First-principles data

Sr$_{4}$Sn$_{2}$Sb$_{3}$P (space group Cm) by PET-OMat-S (machine-learned potential) => volume of the conventional unit cell (20 atoms) 680.7 Å³
BaNiIrSi$_{2}$ (space group I$\bar{4}$m2) by SCAN+rVV10 => volume of the unit cell (10 atoms) 196.4 Å³, volume per atom 19.64 Å³
SrCuPdGa$_{2}$ (space group I$\bar{4}$m2) by LDA => conventional cell volume 186.5 Å³, number of formula units Z 2, volume per atom 18.65 Å³
Sr$_{2}$InNbO$_{6}$ (space group P4/mmm) by r2SCAN => conventional cell volume (Z = 1) 137.6 Å³
Cs$_{2}$NaGaP$_{2}$ (space group Ibam) by vdW-DF3-opt2 => conventional cell volume 685.2 Å³, number of formula units Z 4, volume per atom 28.55 Å³
Mn$_{8}$Co (space group I4/mmm) by r2SCAN => volume of the unit cell 254.0 Å³, number of formula units Z 2
CuGaTeSe (space group Cc) by PBEsol => unit cell volume 384.9 Å³, number of atoms in the cell 16, volume per atom 24.06 Å³
KBi$_{3}$O$_{4}$I$_{2}$ (space group Amm2) by r2SCAN => volume of the unit cell 457.0 Å³, number of formula units Z 2
CuTiP2 (space group P4/nmm) by r2SCAN => unit cell volume (Z = 2) 108.5 Å³
C$_{12}$H$_{12}$B$_{2}$F$_{4}$N$_{4}$O (space group P2$_{1}$) by r2SCAN+rVV10 => cell volume V (70 atoms) 656.6 Å³
MoReO$_{2}$Br$_{4}$ (space group Cm) by optB86b-vdW => unit-cell volume (16 atoms) 340.0 Å³
Hf5AlRh4 (space group P4/mmm) by PBEsol => unit cell volume (Z = 1) 171.1 Å³
TiMo$_{2}$N$_{3}$ (space group P$\bar{3}$m1) by PET-OMat-S (machine-learned potential) => unit cell volume (Z = 2) 119.5 Å³
Hf$_{2}$Rh$_{2}$Zn (space group Immm) by r2SCAN => volume of the conventional unit cell (10 atoms) 172.2 Å³
Hg$_{2}$SnSe$_{4}$ (space group I$\bar{4}$2m) by r2SCAN+rVV10 => unit-cell volume 405.0 Å³, number of atoms in the cell 14, volume per atom 28.93 Å³
BeHg5S4Te2 (space group P3m1) by PET-MAD-S 1.6 (machine-learned potential) => cell volume (12 atoms) 322.8 Å³
ThTi$_{2}$N$_{4}$ (space group R$\bar{3}$m) by r2SCAN => unit cell volume (hexagonal axes, Z = 3) 282.7 Å³, volume per atom 13.46 Å³
TaVCu$_{6}$Zn$_{4}$ (space group I4/mmm) by MACE-MPA-0 (machine-learned potential) => unit cell volume (Z = 2) 317.8 Å³, volume per atom 13.24 Å³
layered perovskite Na$_{2}$La$_{2}$Ti$_{3}$O$_{10}$ by PBEsol => volume of the unit cell (Z = 2) 417.6 Å³
antiperovskite Ca$_{3}$NBi (space group Pm$\bar{3}$m) by MACE-MPA-0 (machine-learned potential) => unit cell volume (5 atoms) 119.2 Å³
FeAlO3 (space group R32) by PBEsol (remark: not the ground state) => cell volume (hexagonal axes) 278.7 Å³, number of formula units Z 6
MgAuGa (space group Pnma) by r2SCAN => unit cell volume (Z = 4) 216.4 Å³
Pd4AuSnAs2 (space group Immm) by PBEsol => unit-cell volume (16 atoms) 268.3 Å³
LiPrS$_{2}$ (space group I4$_{1}$/amd) by r2SCAN => unit-cell volume 370.2 Å³, number of atoms in the cell 16, volume per atom 23.14 Å³